* HfMn12 (C2): r²SCAN energy above the convex hull 70 meV/atom, cohesive energy of the solid 3.44 eV atom⁻¹, density of states at the Fermi level 0.53 per eV per atom, unenhanced Sommerfeld coefficient γ 16.2 mJ/(mol K²), theoretical density 7.25 g/cm³, formation energy per atom including spin-orbit coupling 0.026 eV atom⁻¹
* YGa4 (Imma): r²SCAN energy above the convex hull 41 meV/atom, cohesive energy of the solid 3.53 eV atom⁻¹, density of states at the Fermi level 0.34 per eV per atom, unenhanced Sommerfeld coefficient γ 4.00 mJ/(mol K²), theoretical density 6.53 g/cm³
* Mg5Sn2 (Cmcm): r²SCAN energy above the convex hull 85 meV/atom, cohesive energy of the solid 2.29 eV atom⁻¹, density of states at the Fermi level 0.35 per eV per atom, unenhanced Sommerfeld coefficient γ 5.88 mJ/(mol K²), theoretical density 3.58 g/cm³, formation energy per atom including spin-orbit coupling -0.139 eV atom⁻¹
* InAl2As3 (Imm2): PET-OMAD-S (machine-learned potential) minimum optical phonon frequency ω_min at the Γ point (imaginary modes negative) 59.87 1/cm, orientation-averaged linear thermal expansion coefficient α_L(300 K) 4.311 10⁻⁶/K, heat-capacity-weighted average of the mode Grüneisen parameters at room temperature 0.522, constant-pressure heat capacity at room temperature 136.74 J/(mol K), third-law entropy at 298.15 K 193.26 J/(mol K)
* BaMn2O4 (P2_1/c): harmonic phonons (r2SCAN+U, with PBEsol+U's Born charges) ratio of upper to lower edge of the lowest phonon band gap (r2SCAN+U, 1 if no gap) 1, zero-point vibrational energy (ZPVE) calculated with r2SCAN+U 61.1 meV/atom, phonon entropy at 298 K calculated with r²SCAN+U 151.2 J/(mol K), r2SCAN+U harmonic constant-volume heat capacity at 298 K 137.9 J/(mol K)
* K3Mn2I8 (R-3m): r2SCAN+U+rVV10 energy above the convex hull 111 meV/atom, density of states at the Fermi level 0.53 per eV per atom, unenhanced Sommerfeld coefficient γ 16.2 mJ/(mol K²), theoretical density 3.73 g/cm³, formation energy per atom including spin-orbit coupling -1.058 eV atom⁻¹
* PdIn (P2_13): r²SCAN energy above the convex hull 0.0 meV/atom, cohesive energy of the solid 3.82 eV atom⁻¹, density of states at the Fermi level 0.32 per eV per atom, unenhanced Sommerfeld coefficient γ 1.52 mJ/(mol K²), theoretical density 10.28 g/cm³
* Y3Rh2Cu (P4/mmm): r²SCAN energy above the convex hull 24 meV/atom, cohesive energy of the solid 5.18 eV atom⁻¹, density of states at the Fermi level 0.62 per eV per atom, unenhanced Sommerfeld coefficient γ 8.70 mJ/(mol K²), theoretical density 7.32 g/cm³
* Y2Pt3AgGe4 (P-4m2): r²SCAN energy above the convex hull 44 meV/atom, cohesive energy of the solid 5.17 eV atom⁻¹, density of states at the Fermi level 0.43 per eV per atom, unenhanced Sommerfeld coefficient γ 10.1 mJ/(mol K²), theoretical density 10.3 g/cm³, formation energy per atom including spin-orbit coupling -0.795 eV atom⁻¹
* Al(OH)2I·2H2O (C2/c): r2SCAN+rVV10 C_V,m at 50 K 35 J/(mol K), C_V,m at 100 K 67 J/(mol K), C_V,m at 200 K 126 J/(mol K), C_V,m at 298 K 164 J/(mol K), C_V,m at 600 K 216 J/(mol K), C_V,m at 1000 K 242 J/(mol K)
* Al2HfS5 (I-4m2): PET-MAD, harmonic, at constant volume, on a structure that the potential relaxed and DFT didn't harmonic phonon heat capacity at 298 K calculated with a machine-learned potential 174.4 J/(mol K)
* Cr5Al (P4/mmm): PBEsol+DMFT electronic specific-heat coefficient γ 33.618 mJ/(mol K²)